Calculated properties

We ran r2SCAN meta-GGA on ordered Hf0.5Zr0.5Co2B2 in P4/mmm, no. 123 and found that its quadrupole coupling size (Zr) is 30.1 MHz, its highest NQR line (Zr) is 9.03 MHz, its field gradient Vzz (Co) is 0.93 ×10²¹ V/m², its field gradient's asymmetry (Co) is 0.07, its quadrupole coupling size (Co) is 9.46 MHz and its highest NQR line (Co) is 2.03 MHz. We ran r2SCAN meta-GGA on B4AsP3 in Cm, no. 8 and found that its formation energy is -0.37 eV/atom. When SrAg2SiSe4 in I222, no. 23 is calculated with r2SCAN+rVV10 and r2SCAN, the strongest infrared line is 405 cm-1, the strongest infrared line's intensity is 408 km/mol, the total infrared intensity is 1639 km/mol and the highest polar longitudinal frequency is 428 cm-1. When SrGa4S7 in Pmn21 is calculated with r2SCAN meta-GGA, the elastic constant (C11) is 49.4 GPa, the elastic constant (C12) is 14.6 GPa, the elastic constant (C13) is 7.4 GPa, the elastic constant (C22) is 63.4 GPa, the elastic constant (C23) is 2.2 GPa and the elastic constant (C33) is 45.9 GPa. We ran MS-PBEl on ScCu5Sb in P4/mmm, no. 123 and found that its density of states within about 0.2 eV of the Fermi level is 0.450 states/eV per atom. We ran evGW0@r2SCAN on Ba2ZnO3 in Immm, no. 71 (uniaxially strained by +2% along [100], zero transverse strain) and found that its theoretical smallest direct gap is 2.119 eV. When K2PbSc2O6 in C2/m, no. 12 is calculated with r2SCAN meta-GGA, the mean electron effective mass is 0.85 m_e. We ran AM05 on CaScZn2Ge2 in P-3m1, no. 164 (remark: doubtful: it includes the strain energy of another functional's geometry) and found that its formation energy is -0.53 eV/atom. We ran r2SCAN+rVV10 on TiO2(110) (P42/mnm)/SiC(110) (F-43m) and found that its work of separation is 1.84 J/m², its shortest distance across is 1.45 Å and its interface dipole is -0.0747 eV. We ran r2SCAN meta-GGA on Hf4VFe5 in P4/mmm, no. 123 and found that its colour CIELAB (L*) is 76, its colour CIELAB (a*) is 0.00, its colour CIELAB (b*) is 2 and its colour CIELAB (C*) is 2. We ran r2SCAN+rVV10 on ordered Ga0.2Al0.8Sb in Imm2, no. 44 and found that its isochoric specific heat at 298 K is 0.291 J/(g K). We ran r2SCAN meta-GGA on LuP2O2N3 in P21/c and found that its formation energy is -1.80 eV/atom. When Ba5Ir2O10 in C2221, no. 20 is calculated with r2SCAN meta-GGA, the energy above hull is 0.0 meV/atom, the cohesive energy is 5.30 eV/atom, the density is 7.37 g/cm³ and the formation energy with spin-orbit coupling is -2.207 eV/atom. When MnP-type PdSi (under uniaxial strain of -3.6% in the [001] direction) is calculated with HSE06 hybrid DFT, the lowest optical phonon at the zone centre (negative if imaginary) is 90.05 cm⁻¹. When MgH4O2BrCl in Cm, no. 8 is calculated with HSE06 hybrid DFT, the theoretical smallest direct gap is 5.727 eV. We ran r2SCAN meta-GGA on TiInBr6 in R-3, no. 148 and found that its density of states within about 0.2 eV of the Fermi level is 0.345 states/eV per atom. When Zr2Ni2InSb in I-42d, no. 122 is calculated with r2SCAN meta-GGA, the energy above hull is 0.0 meV/atom, the cohesive energy is 4.99 eV/atom, the density is 7.80 g/cm³ and the formation energy with spin-orbit coupling is -0.721 eV/atom. In experiments on Sr2Bi2O5 (phase not stated), the density is 6.628 g/cm³ (from XRD lattice parameters). We ran r2SCAN meta-GGA on Sr2Bi2O5 in P21/c and found that its shear modulus is 31.1 GPa, its Young's modulus is 79.2 GPa, its Poisson ratio is 0.27, its density is 7.24 g/cm³, its hydrostatic bulk modulus is 52.9 GPa and its universal anisotropy index is 0.91. When n-type conduction in pseudobrookite-type Sc2TiO5 is calculated with HSE06 + SOC, the Seebeck coefficient at 600 K (doping 1e+18 per cm³) is -835 μV/K, the Seebeck coefficient at 600 K (doping 1e+19 per cm³) is -637 μV/K, the Seebeck coefficient at 600 K (doping 1e+20 per cm³) is -438 μV/K and the Seebeck coefficient at 600 K (doping 1e+21 per cm³) is -240 μV/K. We ran PET-OMAD-S+D3(BJ) (machine-learned potential) on Cu2AlBSe4 in I-4, no. 82 and found that its formation energy is -0.30 eV/atom. We ran r2SCAN meta-GGA on Mg3NiAu4 in P4/mmm, no. 123 and found that its states at the Fermi level per eV per atom of its element (Ni 3d) is 1.22 and its states at the Fermi level per eV per atom of its element (Au 5d) is 0.060. When InAlS3 in Cmc21 is calculated with r2SCAN and r2SCAN+rVV10 (remark: signs depend on the cell's orientation), the Pockels coefficient (r33) is -2.19 pm/V, the Pockels coefficient (r23) is 0.73 pm/V, the Pockels coefficient (r51) is 0.45 pm/V, the Pockels coefficient (r13) is -0.35 pm/V and the Pockels coefficient (r42) is 0.20 pm/V. We ran r2SCAN meta-GGA on NbVTa2 in Fm-3m and found that its theoretical band gap is 0.00 eV. We ran r2SCAN+rVV10 on Y2SnSb in Cmcm, no. 63 and found that its interband ε2 (3 eV) is 14 and its interband ε2 (5 eV) is 8.8.